Simulation summary

Formula, Space group, Theory, Stiffness coefficient c11 [GPa], Stiffness coefficient c12 [GPa], Stiffness coefficient c13 [GPa], Stiffness coefficient c22 [GPa], Stiffness coefficient c23 [GPa], Stiffness coefficient c33 [GPa]
BaRhBiSb, Cmcm, r2SCAN+rVV10, 104, 39.0, 36.3, 107, 55.3, 123
Hf2VTe4, C2/m, r2SCAN+rVV10, 123, 29.4, 28.5, 106, 42.0, 117